Compound & Symmetry & Functional & Result \\
\hline
SrLa$_3$Co$_8$P$_8$ & P4/mmm, no. 123 & r²SCAN & mean Sr Bader volume 17.9 Å3; mean La Bader volume 20.9 Å3; mean Co Bader volume 11.5 Å3; mean P Bader volume 18.6 Å3 \\
C$_{18}$H$_{28}$CoF$_6$O$_6$ & P$\bar{1}$, no. 2 & r2SCAN+rVV10 & mean Co Bader volume 8.8 Å3; mean H Bader volume 6.4 Å3; mean C Bader volume 8.0 Å3; mean O Bader volume 14.8 Å3; mean F Bader volume 15.3 Å3 \\
YZn$_3$ & Cmcm, no. 63 & r²SCAN & mean Y Bader volume 16.1 Å3; mean Zn Bader volume 18.6 Å3 \\
InGaCl4 & Pnma & r2SCAN+rVV10 & mean In Bader volume 32.2 Å3; mean Ga Bader volume 10.7 Å3; mean Cl Bader volume 31.9 Å3 \\
InPuO$_4$ & Cmmm, no. 65 & r2SCAN+U & mean In Bader volume 11.9 Å3; mean Pu Bader volume 14.9 Å3; mean O Bader volume 13.8 Å3 \\
LaAgTa$_2$O$_7$ & I$\bar{4}$m2, no. 119 & r²SCAN & mean Ag Bader volume 24.4 Å3; mean La Bader volume 17.2 Å3; mean Ta Bader volume 9.4 Å3; mean O Bader volume 14.4 Å3 \\
Fe$_3$Pt & R$\bar{3}$m, no. 166 & r²SCAN & mean Fe Bader volume 11.4 Å3; mean Pt Bader volume 18.0 Å3 \\
Fr$_2$IF & P4/nmm, no. 129 & r2SCAN+rVV10 & mean Fr Bader volume 43.6 Å3; mean I Bader volume 62.0 Å3; mean F Bader volume 17.6 Å3 \\
Mg(VO)2(PO4)2 & C2/m & r2SCAN+U & mean Mg Bader volume 4.6 Å3; mean V Bader volume 7.8 Å3; mean P Bader volume 2.7 Å3; mean O Bader volume 15.6 Å3 \\
SrLa$_2$Au & P4mm, no. 99 & r²SCAN & mean Sr Bader volume 25.2 Å3; mean La Bader volume 39.4 Å3; mean Au Bader volume 37.4 Å3 \\
Fe4ZnGaC2 & P-6m2 & r²SCAN & mean Fe Bader volume 9.8 Å3; mean Zn Bader volume 14.1 Å3; mean Ga Bader volume 14.2 Å3; mean C Bader volume 8.3 Å3 \\
SrNiSi & P2$_1$3, no. 198 & r²SCAN & mean Sr Bader volume 19.3 Å3; mean Ni Bader volume 20.2 Å3; mean Si Bader volume 22.7 Å3 \\